[r²SCAN] Ta8Mo (space group I4/mmm): hyperbolic window width = 0.00 eV, average imaginary part of the interband relative permittivity (800–2500 nm) = 27
[TPSS] In2O3 (space group Pbcn), +3.6% shear strain between [001] and [010]: conduction-band effective mass = 0.14 m_0; vs experiment: unstrained In2O3 (Ia-3): electron mass = 0.3 m_e (crystalline)
[r2SCAN+U] trirutile cobalt(II) tantalate: dν/dP of the highest-wavenumber mode = 4.4 cm-1/GPa, Gruneisen parameter of the highest phonon mode = 1.01, lowest mode Grüneisen parameter γi, excluding modes below 50 cm-1 = -5.8, bulk modulus of elasticity = 206 GPa
[r²SCAN] CeU2S5 (space group Pna2_1): cerium site moment = 1.02 μB
[r²SCAN] Ca4RuGa (space group C2/c): product of resistivity and electron mean free path along the least favourable axis = 86.6 ×10⁻¹⁶ Ω m²
[r²SCAN] RhZn7 (space group Fm-3m): mean Bader atomic volume of rhodium = 17.7 Å^3, mean Bader atomic volume of zinc = 13.1 Å^3
[r²SCAN] Mg14ZnSi (space group P-6m2): Mg–Mg nearest-neighbor distance = 3.05 angstrom, Mg–Si nearest-neighbor distance = 3.06 angstrom, Mg–Zn nearest-neighbor distance = 3.08 angstrom
[r2SCAN+rVV10] Ba5AuP2O (space group Cmc21): elastic modulus c11 = 70.3 GPa, elastic modulus c12 = 32.3 GPa, elastic modulus c13 = 30.4 GPa, elastic modulus c22 = 53.4 GPa, elastic modulus c23 = 19.0 GPa, elastic modulus c33 = 40.6 GPa
[r²SCAN] Ag2HgSiS4 (space group Pmn2_1): average on-site harmonic force constant for silver = 46 N/m, average on-site harmonic force constant for mercury = 61 N/m, average on-site harmonic force constant for silicon = 278 N/m, average on-site harmonic force constant for sulfur = 145 N/m
[r2SCAN with spin–orbit coupling] IrAsS4 (space group C2/m) (remark: The undoped crystal's own electrons and holes change the coefficient by 10 μV/K or more up to 10¹⁹ per cm³ at 600 K and up to 10²⁰ at 900 K, and the second set's often at heavier doping and lower temperature too. Those values, of which some even have their sign reversed, hang on the gap, and on giving electrons and holes the same relaxation time. r2SCAN usually makes a gap too narrow. HSE06 gives these bands a gap of 0.91 eV): ni at room temperature = 2.1e+16 cm⁻³, ni at 600 K = 2.2e+18 cm⁻³, ni at 900 K = 1.5e+19 cm⁻³
[PBEsol] BaAgGe3 (space group I4mm): softest optical mode frequency at q = 0 (negative if unstable) = 80.84 cm-1, phonon-limited basal-plane resistivity at room temperature = 11.68 micro-ohm cm, e-ph resistivity at room temperature (I ∥ c) = 81.64 micro-ohm cm, EPC constant λ = 0.326, 300 K electron mean free path = 12.64 nm
[r2SCAN+rVV10] BaAg3S3 (space group P63/m): ε1 at 633 nm = 2.8, imaginary relative permittivity (2nk) at 633 nm = 0.49
[rVV10] SiI3F (space group Pnma), at p = 4.5 GPa (remark: doubtful): hole effective mass mh* harmonically averaged over directions = 0.721 m_0
[r²SCAN] Ag3ZnIn8 (space group Pm-3m), (111) surface, 7.5 Å film: mean distance to the closest neighbouring atom = 2.834 angstrom, distance between the top and bottom atomic planes of the slab = 5.841 angstrom, shortest nearest-neighbor distance = 2.790 angstrom
[r²SCAN] RbCa2Ta3O10 (space group P4/mmm): compression modulus = 103 GPa
[HSE06] Be3GePN5 (space group C2): K_HSE06 = 231 GPa, shear modulus (HSE06) = 180 GPa, HSE06 Young's modulus = 429 GPa